DFT results

With r²SCAN, we obtain for intermetallic Sc3NiPt2 in P-3m1 a states at the Fermi level of 0.58 per eV per atom.
Calculations on BaIr2GaB in I4mm with r²SCAN yield an absorption of a small sphere in water (400 to 700 nm) of 12 μm²/μm³ and an absorption of a small sphere in water (700 to 1350 nm) of 4.6 μm²/μm³.
Calculations on Ti2RhCu in I4/mmm with r²SCAN yield a magnetisation of 0.068 T and a spin polarisation at Fermi level of -11 %.
Calculations on Ge4As2Te7(0001) on strontium fluoride (111) with r2SCAN+rVV10 yield a work of separation of 0.27 J/m², a shortest distance across of 3.69 Å and an interface dipole of -0.14 eV.
With r2SCAN + SOC, we obtain for C24H24MnN6O8S2 in P-1 a magnetic anisotropy constant of 0.0032 MJ/m³, a magnetic anisotropy energy of 0.012 meV per magnetic atom and a spin magnetisation of 0.10 T.
With r²SCAN, we obtain for intermetallic HfRuRh2In2 in Cmmm a volume of 16.5 Å³ per atom.
Calculations on intermetallic TiIrSn in F-43m with r²SCAN yield a volume of 19.6 Å³ per atom.
With r²SCAN, we obtain for cesium zinc fluoride (Cs2Zn2F7) in Cmmm a largest spin moment within a sphere of 0.17 μB.
Calculations on Ag2CdSiTeS3 in Cm with r²SCAN yield an isochoric specific heat at 298 K of 0.314 J/(g K).
Calculations on ScRh5In4 in P4/mmm with r²SCAN yield a mean Bader basin volume (Sc) of 9.8 Å³, a mean Bader basin volume (Rh) of 18.9 Å³ and a mean Bader basin volume (In) of 15.1 Å³.
With HSE06, we obtain for the O 1s core level of zavaritskite (BiOF) a binding energy from the valence band top of 526.71 eV.
With r²SCAN, we obtain for intermetallic Mn2Ru2Al in I4/mmm an energy of formation of -0.36 eV per atom.
With HSE06, we obtain for copper lead fluoride (CuPbF6) in P-1 a calculated widest gap near the Fermi level of 3.349 eV, a calculated gap between filled and empty levels of 3.349 eV and a largest spin moment on one atom of 0.855 μB.
Calculations on Zr2NbCo2 in Immm with optPBE-vdW yield a volume of 17.1 Å³ per atom.
With r²SCAN, we obtain for Ta4VRu5 in P4/mmm an energy of formation of -0.34 eV per atom.
With r2SCAN+rVV10 with HSE06 band edges, we obtain for silver indium oxide (01-12) on hafnium diselenide (0001) a valence offset (film less substrate) of -0.137 eV and a conduction offset (film less substrate) of 0.482 eV.